First-principles data

HSE06 hybrid DFT gives Ba2FeInO6 (space group Fm-3m) (remark: not the ground state) a ν_VRH of 0.250, an isotropic aggregate VP of 6.127 km/s, a transverse wave speed cT in a polycrystalline solid of 3.537 km/s and a ΘD (elastic) of 496.6 K.
r2SCAN meta-GGA gives MnFeIr4Ga8 (space group C2/m) a ν_VRH of 0.362, an isotropic aggregate VP of 4.548 km/s, a transverse wave speed cT in a polycrystalline solid of 2.113 km/s and a ΘD (elastic) of 287.2 K.
GGA-PBEsol gives cubic K2SiH6 (space group Fm-3m) a ν_VRH of 0.248, an isotropic aggregate VP of 4.745 km/s, a transverse wave speed cT in a polycrystalline solid of 2.745 km/s and a ΘD (elastic) of 391.7 K.
GGA-PBEsol gives Pb3AsClBr2 (space group P4/mmm) a ν_VRH of 0.294, an isotropic aggregate VP of 3.110 km/s, a transverse wave speed cT in a polycrystalline solid of 1.681 km/s and a ΘD (elastic) of 176.8 K.
r2SCAN meta-GGA gives Cs2PdF6 (space group Fm-3m) a ν_VRH of 0.319, an isotropic aggregate VP of 2.549 km/s, a transverse wave speed cT in a polycrystalline solid of 1.314 km/s and a ΘD (elastic) of 161.0 K.
GGA-PBEsol predicts that Ba2AuBi (space group Fm-3m) has a ν_VRH of 0.295, an isotropic aggregate VP of 2.636 km/s, a transverse wave speed cT in a polycrystalline solid of 1.422 km/s and a ΘD (elastic) of 145.4 K.
GGA-PBEsol gives Cd3SbCl3 (space group Pm-3m) a ν_VRH of 0.324, an isotropic aggregate VP of 3.872 km/s, a transverse wave speed cT in a polycrystalline solid of 1.975 km/s and a ΘD (elastic) of 224.0 K.
GGA-PBEsol predicts that half-Heusler NbIrGe has a ν_VRH of 0.329, an isotropic aggregate VP of 5.297 km/s, a transverse wave speed cT in a polycrystalline solid of 2.672 km/s and a ΘD (elastic) of 342.7 K.
GGA-PBEsol predicts that antifluorite Mg2Sn (space group Fm-3m) has a ν_VRH of 0.231, an isotropic aggregate VP of 4.784 km/s, a transverse wave speed cT in a polycrystalline solid of 2.829 km/s and a ΘD (elastic) of 316.8 K. As measured, it has a Debye temperature of 240 K.